DFT results

compound  symmetry  case  method  remark  result
tetragonal Hg2CuBSe4  #82  -  r2SCAN + spin-orbit coupling  The undoped crystal's own electrons and holes change the coefficient by 10 μV/K or more up to 10¹⁹ per cm³ at 300 K, up to 10²⁰ at 600 K and up to 10²⁰ at 900 K, and the second set's often at heavier doping and lower temperature too. Those values, of which some even have their sign reversed, hang on the gap, and on giving electrons and holes the same relaxation time. r2SCAN usually makes a gap too narrow  undoped Seebeck coefficient (a, 300 K) -92 μV/K; undoped Seebeck coefficient (a, 600 K) -87 μV/K; undoped Seebeck coefficient (a, 900 K) -109 μV/K; undoped Seebeck coefficient (c, 300 K) -67 μV/K; undoped Seebeck coefficient (c, 600 K) -50 μV/K; undoped Seebeck coefficient (c, 900 K) -26 μV/K
Lu2Ge2O7  P-1  Ge vacancy, site 2i at 0.3 0.33 0.73  r2SCAN with HSE06 band edges  further charges may be stable  transition level above valence band (0/-2) 2.45 eV; transition level below conduction band (0/-2) 2.85 eV; transition level above valence band (-2/-3) 2.85 eV; transition level below conduction band (-2/-3) 2.46 eV; transition level above valence band (-3/-4) 2.86 eV; transition level below conduction band (-3/-4) 2.45 eV
Ag3Po2Cl2  C2/m  -  r2SCAN+rVV10  -  unscreened plasma energy of free electrons 2.85 eV; least unscreened plasma energy over polarisations 1.72 eV; lowest plasmon 12.46 eV; sunlight absorbed by an opaque piece 63 %; width of hyperbolic range 0.45 eV
Zr5TaRu8Ga2  P2/m  +0.8% biaxial strain in the (100) plane  r2SCAN  -  lattice constant a 7.759 Å; lattice constant b 4.536 Å; lattice constant c 7.868 Å; density 10.10 g/cm³; mean distance to the nearest neighbour 2.706 Å; shortest distance from Ta to its first shell of neighbours 2.690 Å
amorphous Hf2Si2O5N2  -  Ga on Si's site, mean over sites  r2SCAN  the same calculation in HSE06 failed its lab check in oxides; a learned potential made the glass  transition level above valence band (0/-1) 0.40 eV; transition level above valence band (-1/-2) 3.43 eV; transition level above valence band (-2/-3) 3.06 eV; transition level above valence band (-1/-3) 3.24 eV
HfPtSn  F-43m  -  r2SCAN+D4  -  theoretical least direct gap 2.19 eV
tetragonal Rh5Mg2Si2As  #127  -  r2SCAN  -  plasma frequency 3.31 eV; rms Fermi velocity 5.55 ×10⁵ m/s; resistivity times mean free path 26.4 ×10⁻¹⁶ Ω m²; lowest plasma frequency 2.20 eV; highest plasma frequency 4.83 eV; resistivity times mean free path along best axis 12.9 ×10⁻¹⁶ Ω m²
tetragonal Cu4TeSe2S  #82  -  r2SCAN  -  daylight through a 10 nm film 86 %; width of hyperbolic range 0.00 eV; mean interband ε2 from 800 to 2500 nm 20
orthorhombic WZrSi  #62  elements: metals  r2SCAN  -  energy of the cheapest swap of two unlike atoms 1.84 eV
monoclinic Na4B2O5  #15  -  r2SCAN  -  rms displacement along one axis at 298 K (Na) 0.115 Å; rms displacement along one axis at 298 K (B) 0.089 Å; rms displacement along one axis at 298 K (O) 0.109 Å
trigonal ordered Mg0.5Zn0.5O  #156  -  r2SCAN  -  vibrational free energy (50 K) 67 meV/atom; vibrational free energy (100 K) 66 meV/atom; vibrational free energy (200 K) 58 meV/atom; vibrational free energy (298 K) 42 meV/atom; vibrational free energy (600 K) -41 meV/atom; vibrational free energy (1000 K) -206 meV/atom
monoclinic Fe2MnPb8F24  #14  -  r2SCAN+U  -  formation energy -2.65 eV per atom
SrAl2GeO6  C2/c  electrons  r2SCAN + spin-orbit coupling  -  Seebeck coefficient at 300 K (doping 1e+18 per cm³) -389 μV/K; Seebeck coefficient at 300 K (doping 1e+19 per cm³) -200 μV/K; Seebeck coefficient at 300 K (doping 1e+20 per cm³) -62 μV/K
Ni4Cu3Ga2  P-3m1  -  r2SCAN  -  nearest neighbours (Cu–Cu) 2.42 Å; nearest neighbours (Ni–Cu) 2.43 Å; nearest neighbours (Ni–Ga) 2.44 Å
β-cobalt(II) sulfate  -  N_O center (3-fold site), on 1 of 32 sublattice sites  HSE06  not the ground state; doubtful  theoretical widest gap near the Fermi level 2.102 eV
ordered Hf0.5Zr0.5O2  #7  Y_Hf center, modeled as an ordered alloy  r2SCAN  -  transition level above valence band (0/-1) 0.04 eV
hexagonal strontium metaniobate (SrNb2O6)  #193  -  r2SCAN  has imaginary modes  most imaginary phonon frequency -102 cm-1; highest phonon frequency 749 cm-1
orthorhombic Zr2Hf2CN(100) surface  #65  15.1 Å thick  PBEsol  -  density of states within about 0.2 eV of the Fermi level 0.637 states/eV per atom
tetragonal GdCs3F6  #87  -  r2SCAN  -  energy above hull 9 meV/atom; cohesive energy 4.64 eV/atom; density 4.62 g/cm³
orthorhombic Fe3MnB4  #25  -  r2SCAN + spin-orbit coupling  -  magnetic anisotropy constant 0.38 MJ/m³; magnetic anisotropy energy 0.039 meV per magnetic atom; magnetic anisotropy field 0.65 T; magnetic hardness parameter 0.47; bound on the energy product 427 kJ/m³; spin magnetisation 1.48 T
rhombohedral CdMgTeSe  #160  Co_Mg center  r2SCAN+rVV10 with HSE06 band edges  -  zero phonon line (hole capture at charge -1) 1.45 eV; relaxation energy (hole capture at charge -1) 0.19 eV; mean phonon energy (hole capture at charge -1) 22 meV; lower bound on the Huang Rhys factor (hole capture at charge -1) 8.7; classical barrier to nonradiative capture (hole capture at charge -1) 2.02 eV; emission peak if radiative (hole capture at charge -1) 1.25 eV
tetragonal Al4AgPd3La2  #115  -  r2SCAN  -  interband ε2 (3 eV) 4.9; interband ε2 (5 eV) 6.0
triclinic C12H16Cl4N2O6Pd  #2  -  r2SCAN+rVV10  -  mean electron effective mass 3.30 electron masses
monoclinic Ti2Si2O7  #12  -  r2SCAN  -  shear modulus 75 GPa; Young's modulus 197 GPa
Ca4Zn2Ga  R-3m  -  r2SCAN  -  absorption of a small sphere in water (400 to 700 nm) 37 μm²/μm³; absorption of a small sphere in water (700 to 1350 nm) 4.4 μm²/μm³
Sr3Zr2O7  I4/mmm  -  r2SCAN  -  electron mass (in the ab plane) 0.38 m_e; electron mass (along c) 49 m_e
CsKPdH2  R3m  -  r2SCAN  -  mean electron effective mass 0.78 electron masses
orthorhombic Zr2HfN2  #71  -  PBEsol  -  formation energy -1.59 eV per atom
trigonal ordered MgSe0.5S0.5  #156  V_Se center  HSE06  -  transition level above valence band (+2/+1) 2.03 eV; transition level below conduction band (+2/+1) 1.82 eV; transition level above valence band (+1/0) 2.13 eV; transition level below conduction band (+1/0) 1.72 eV
rhombohedral TiRuBi2O6  #166  under an applied pressure of 6 GPa  HSEsol  -  theoretical smallest direct gap 0.653 eV
cubic Co3Si  #225  j: 0.2, double counting: fixed, bands: pbesol, kelvin: 600  PBEsol+DMFT at 600 K with J = 0.2 eV and a fixed double counting  -  magnetic ions' share of the states at the poorer edge of the gap by DMFT, taken as 0 if there is no gap or a wide band sets it 0.00 %
tetragonal Ir3MnY2Ge4  #115  -  r2SCAN  -  plasma frequency 3.06 eV; rms Fermi velocity 3.46 ×10⁵ m/s; resistivity times mean free path 20.2 ×10⁻¹⁶ Ω m²; lowest plasma frequency 1.78 eV; highest plasma frequency 3.54 eV; resistivity times mean free path along best axis 15.7 ×10⁻¹⁶ Ω m²